Calculated properties

Q: What does r2SCAN+U give for BaVWO6 (space group C2)?
A: The sizes of spin moments (with spin-orbit coupling, V) is 0.80 μB and the net spin moment (with spin-orbit coupling) is 1.00 μB per formula unit.

Q: What does r2SCAN+rVV10 give for LiHgUCl6 (space group No. 149)?
A: The sizes of spin moments (with spin-orbit coupling, U) is 1.03 μB.

Q: What does r2SCAN+U give for SrMnNpO5 (space group No. 2)?
A: The sizes of spin moments (with spin-orbit coupling, Mn) is 3.92 μB, the sizes of spin moments (with spin-orbit coupling, Np) is 1.13 μB and the net spin moment (with spin-orbit coupling) is 5.93 μB per formula unit.

Task: estimate the r2SCAN result for UBe13 (space group No. 226).
Answer: sizes of spin moments (with spin-orbit coupling, U) 2.07 μB

Task: estimate the r2SCAN result for LiAgPu2S4 (space group No. 10).
Answer: sizes of spin moments (with spin-orbit coupling, Pu) 4.56 μB and net spin moment (with spin-orbit coupling) 9.69 μB per formula unit

Task: estimate the r2SCAN+U result for Ca2CoSbO6 (space group No. 14).
Answer: sizes of spin moments (with spin-orbit coupling, Co) 3.03 μB

Task: estimate the r2SCAN result for Fr3MoH8 (space group No. 121).
Answer: sizes of spin moments (with spin-orbit coupling, Mo) 0.39 μB

Task: estimate the r2SCAN result for FeIr2 (space group Cmcm).
Answer: sizes of spin moments (with spin-orbit coupling, Fe) 3.10 μB

Task: estimate the r2SCAN result for AgTeO4 (space group No. 29).
Answer: sizes of spin moments (with spin-orbit coupling, Ag) 0.37 μB

Q: What does r2SCAN+U+rVV10 give for Cs2NaCrI6 (space group No. 164)?
A: The sizes of spin moments (with spin-orbit coupling, Cr) is 3.25 μB.

Task: estimate the r2SCAN result for Ra2NpN3 (space group No. 67).
Answer: sizes of spin moments (with spin-orbit coupling, Np) 1.24 μB

Task: estimate the r2SCAN result for CsUOsO6 (space group No. 74).
Answer: sizes of spin moments (with spin-orbit coupling, Os) 0.94 μB and net spin moment (with spin-orbit coupling) 0.07 μB per formula unit

Task: estimate the r2SCAN result for MnPt3O6 (space group No. 65).
Answer: sizes of spin moments (with spin-orbit coupling, Mn) 4.22 μB

Q: What does r2SCAN give for CmHP4O12 (space group No. 2)?
A: The sizes of spin moments (with spin-orbit coupling, Cm) is 6.28 μB and the net spin moment (with spin-orbit coupling) is 6.84 μB per formula unit.

Q: What does r2SCAN+U give for CaCu3Ga2Sb2O12 (space group No. 201)?
A: The sizes of spin moments (with spin-orbit coupling, Cu) is 0.70 μB and the net spin moment (with spin-orbit coupling) is 2.99 μB per formula unit.

Task: estimate the r2SCAN result for Rb2Pu2O5 (space group P4/mmm).
Answer: sizes of spin moments (with spin-orbit coupling, Pu) 3.29 μB

Task: estimate the r2SCAN+rVV10 result for KAuUTe3 (space group No. 63).
Answer: sizes of spin moments (with spin-orbit coupling, U) 2.06 μB

Task: estimate the r2SCAN+rVV10 result for V2MoTe6 (space group No. 12).
Answer: sizes of spin moments (with spin-orbit coupling, V) 1.47 μB and sizes of spin moments (with spin-orbit coupling, Mo) 1.29 μB

Task: estimate the r2SCAN+U result for Tl2HgNpCl8 (space group P2/m).
Answer: sizes of spin moments (with spin-orbit coupling, Np) 2.74 μB and net spin moment (with spin-orbit coupling) 2.87 μB per formula unit

Q: What does r2SCAN+U give for FrNpF6 (space group No. 2)?
A: The sizes of spin moments (with spin-orbit coupling, Np) is 1.67 μB and the net spin moment (with spin-orbit coupling) is 1.90 μB per formula unit.

Task: estimate the r2SCAN+rVV10 result for Rb2Np2SnSe6 (space group No. 12).
Answer: sizes of spin moments (with spin-orbit coupling, Np) 2.90 μB